{"compound": "C8H8Cu2N8", "space_group": "P21/c", "system": "electron self-trapping", "method": "r2SCAN+rVV10", "self-trapping energy [eV]": 0.22, "energy level below the conduction band minimum [eV]": 1.07, "energy cost of the lattice distortion [eV]": 0.85}
{"compound": "L10 NiPt", "space_group": "P4/mmm", "method": "PBEsol+DMFT", "largest long-lived d-shell local moment in the paramagnetic state [μB]": 0.305, "largest instantaneous d-shell magnetic moment [μB]": 1.061}
{"compound": "BaSr3Si2", "space_group": "Pmc21", "method": "r2SCAN + SOC", "magnitude of the valence-band spin splitting [meV]": 0.00, "valence-band spin-splitting coefficient α [eV Å]": 0.08, "spin-orbit-induced spin splitting in the conduction band [meV]": 0.00, "conduction band spin splitting parameter α_c [eV Å]": 0.07}
{"compound": "P4/mmm NbRu(101) on Fm-3m NaH(100)", "method": "r2SCAN+rVV10 with HSE06 band edges", "remark": "this method failed a lab check: a barrier's change between two metals on one substrate", "n-type SBH [eV]": 1.42, "p-type SBH [eV]": 3.48}
{"compound": "BaNbO2N", "space_group": "P4mm", "method": "DFT-r2SCAN", "NN Nb–N separation [Å]": 1.80, "NN Nb–O separation [Å]": 2.05, "NN Ba–O separation [Å]": 2.82}
{"compound": "a-La2O3", "system": "Na incorporated on the La site", "method": "DFT-HSE06", "remark": "this method missed its lab check; a learned potential made the glass", "trap level σ over sites (vertical transition -1 → -2, energies from E_v) [eV]": 0.11}
{"compound": "Hg3GeS4", "space_group": "P1", "method": "DFT (LDA)", "CBM effective mass [m_0]": 0.38}
{"compound": "Tl2MnZr2Se6", "space_group": "C2/m", "method": "r2SCAN+rVV10", "largest spin magnetic moment in an atom-centered sphere [μB]": 4.38}